Formula  Symmetry  Theory  E_f [eV/atom]
FeIr5  C2/m, no. 12  revTPSS  -0.03